crystal; space group; system; functional; remark; result
pyrochlore Tm2Sn2O7; -; -; r2SCAN; -; "closest Sn–O contact distance 2.04 Å; closest Tm–O contact distance 2.23 Å"
LaAuTe; P4/nmm; -; HSE06; -; calculated band gap 0.0 eV
Pb3HgTe4; P-1, no. 2; P-1 atomic arrangement; PBEsol; doubtful: a label or description may not fit the structure that was computed; energy relative to the C2/m ordering 0.076 meV/atom
Ti3Cr2C2N3; R-3m, no. 166; -; HSE06; -; maximum local spin moment 2.492 Bohr magnetons
Sr5Ca2; C2/m, no. 12; -; r2SCAN; -; on-site magnetic moment m_Ca 0.06 Bohr magnetons
fcc Cu(111)/hexagonal CdSe(0001)A interface, lattice match 2; -; -; r2SCAN+rVV10; this method failed a lab check: work of separation; work of separation 1.00 J/m2
MnCr2Se4; Fd-3m, no. 227; -; r2SCAN; -; "valence band effective density of states N_v at 300 K 7.7e+19 per cm³; separation of the two highest valence bands in the VBM spin channel 0.00 eV; energy distance to the opposite-spin VBM 1.05 eV"
alpha-Ge; -; S at a substitutional site next to a H interstitial; HSE06; at or just beyond a band edge in HSE06; "(1+/1−) transition level above the valence band 0.74 eV; (1+/1−) transition level below the conduction band 0.01 eV"
PbPo; Fm-3m; -; HSE06+D3; -; total magnetic moment per atom 0.0 Bohr magnetons per atom
RuBrCl6; C2/c, no. 15; -; r2SCAN+rVV10; -; "principal component of the electric field gradient at the ruthenium site 10.3 ×10²¹ V/m²; asymmetry parameter η of the Ru EFG tensor 0.28; abs(C_Q) for Ru 115 MHz; highest NQR transition frequency for Ru 34.0 MHz; principal component of the electric field gradient at the bromine site 127 ×10²¹ V/m²; asymmetry parameter η of the Br EFG tensor 0.01"
Sr2MnO3F; P4/nmm, no. 129; -; r2SCAN+U and HSE06; -; ε(0) 16
ordered Ba1.5Sr0.5TcN3; P-3m1, no. 164; -; r2SCAN; -; "electron DOS effective mass 6.5 m_e; N_C (300 K) 4.2e+20 per cm³; gap to the next-higher conduction band 0.00 eV; hole effective mass 2.5 m_e; density of states effective mass of holes 4.0 m_e; valence band effective density of states N_v at 300 K 2e+20 per cm³"